Simulation summary

| formula | theory | remark | result |
|---|---|---|---|
| P63/mmc Pm(0001) on Fm-3m HfC(100) | r2SCAN+rVV10 | - | work of separation W_sep 2.42 J/m²; smallest cross-interface atomic separation 2.51 Å; work function of Pm minus that of HfC -0.93 eV |
| P-3m1 SnSe2(0001) on I-42m Ag2BaGeS4(100) | r2SCAN+rVV10 | - | work of separation W_sep 0.263 J/m²; smallest cross-interface atomic separation 3.25 Å; interface dipole Δ 0.343 eV |
| P213 RhSi(100) on Fd-3m TiW(100) [bcc (100)] | r2SCAN+rVV10 | - | work of separation W_sep 4.42 J/m²; smallest cross-interface atomic separation 2.47 Å; work function of RhSi minus that of TiW 0.785 eV |
| I-42d CdGeAs2(110) on P21/c LaVO4(010) | r2SCAN+rVV10 | - | work of separation W_sep 0.644 J/m²; smallest cross-interface atomic separation 1.97 Å; interface dipole Δ 0.788 eV |
| P-3m1 Rb2PtC2(11-20) on Fd-3m Ge(111) | r2SCAN+rVV10 | - | work of separation W_sep 1.00 J/m²; smallest cross-interface atomic separation 2.49 Å; interface dipole Δ -2.51 eV |
| platinum (001)–gallium phosphate (011̄2) interface | r2SCAN+rVV10 | this method failed a lab check: a work of adhesion's change between two substrates | work of separation W_sep 0.90 J/m²; W_ad (capped at 2γ_metal) 0.90 J/m²; contact angle θ 130 ° |
| gallium (010)–baddeleyite-structured zirconia (111) interface | r2SCAN+rVV10 | this method failed a lab check: a work of adhesion's change between two substrates | work of separation W_sep 0.71 J/m²; W_ad (capped at 2γ_metal) 0.71 J/m²; contact angle θ 118 ° |
| Fm-3m ErAs(100) on Fm-3m Rh(100) | r2SCAN+rVV10 | - | work of separation W_sep 3.08 J/m²; smallest cross-interface atomic separation 2.42 Å; work function of ErAs minus that of Rh -1.09 eV |
| tetragonal Sr₂ZnN₂ (110)/hexagonal beryllium oxide (101̄0) interface | r2SCAN+rVV10 | - | work of separation W_sep 0.87 J/m²; smallest cross-interface atomic separation 1.75 Å; interface dipole Δ -1.14 eV |
| tetragonal Cu₂HgGeS₄ (001)/trigonal BaMg₂As₂ (0001) interface | r2SCAN+rVV10 | - | work of separation W_sep 0.84 J/m²; smallest cross-interface atomic separation 2.35 Å |